When Si and Y on each other's sites in Y4SiSe3 (I4/mmm) (charge: 0) is calculated with r²SCAN, the formation energy of a pair of neighbouring anti-site defects is 9.73 eV.
When Ca and W on each other's sites in Ca3WO6 (P21/c) (charge: 0) is calculated with r²SCAN, the formation energy of a pair of neighbouring anti-site defects is 4.35 eV.
We ran r²SCAN on the interchange of one Cu atom and one S atom in tetragonal Cu2S (charge: 0) (remark: ends as another defect, in which an exchanged atom lies far from the site that it was given) and found that its formation energy of a pair of neighbouring anti-site defects is 2.30 eV.
When the interchange of one Au atom and one Bi atom in cubic CaAuBi (charge: 0) is calculated with r2SCAN+rVV10, the formation energy of a pair of neighbouring anti-site defects is 3.64 eV.
When the interchange of one Cd atom and one Mg atom in MgCdTe2 (R3m) (charge: 0) is calculated with r2SCAN+rVV10, the formation energy of a pair of neighbouring anti-site defects is 0.00 eV.
When the interchange of one Al atom and one Nb atom in Nb3Al2N (P4132) (charge: 0) is calculated with r²SCAN, the formation energy of a pair of neighbouring anti-site defects is 2.39 eV.